First-principles data

rhombohedral perovskite lanthanum aluminium oxide, temperature: 300, grain: 20, mass of: Al, mass: 58.9 by Boltzmann equation in PET-MAD, on a structure that the potential relaxed and DFT didn't, with Al's mass set to 58.9 → mean lattice thermal conductivity at 300 K by the Boltzmann equation in a learned potential, with one element's mass changed 9.35 W/(m K), lattice thermal conductivity in its best direction at 300 K by the Boltzmann equation in a learned potential, with one element's mass changed 10.35 W/(m K), lattice thermal conductivity in its worst direction at 300 K by the Boltzmann equation in a learned potential, with one element's mass changed 8.86 W/(m K), ratio of the best direction's lattice thermal conductivity to the worst's at 300 K by the Boltzmann equation in a learned potential, with one element's mass changed 1.17, mean lattice thermal conductivity with one isotope of each element at 300 K by the Boltzmann equation in a learned potential, with one element's mass changed 9.36 W/(m K), mean width of the phonons, as a share of their frequency, at 300 K by the Boltzmann equation in a learned potential, with one element's mass changed 2.03 %